First-principles data

Within MACE-MPA-0 (machine-learned potential), CsK3S2 [P-4m2] is found to have a unit-cell volume of 228.2 Å³ and a number of formula units Z of 1.

Within LDA, indium bismuthide [#129] is found to have a unit-cell volume of 114.0 Å³ and a number of formula units Z of 2.